Calculated properties

formula  symmetry  functional  result
NaAgFBr  R3m  WC  volume of the unit cell (hexagonal axes) 229.3 Å³; number of atoms in the cell 12
HfZrSe4  P-4m2  PBEsol  unit cell volume 138.5 Å³; number of atoms in the cell 6